Simulation summary

crystal; space group; functional; volume of the unit cell (24 atoms) [Å³]
Y2Si3As4O3; P-421m; PBE; 484.2